Calculated properties

Bi4Ni3S9 (C2/m) by r²SCAN+rVV10 → conventional cell volume (32 atoms) 664.0 Å³
Y5RuAg4 (P4/mmm) by r2SCAN meta-GGA → conventional cell volume (10 atoms) 229.1 Å³
calcite-type indium(III) borate (R-3c) by r²SCAN+rVV10 → conventional cell volume (hexagonal axes) 312.0 Å³, number of formula units Z 6, volume per atom 10.40 Å³
Si2As2O (Cmc21) by SevenNet-l3i5 (machine-learned potential) → conventional cell volume 402.7 Å³, number of atoms in the cell 20, volume per atom 20.14 Å³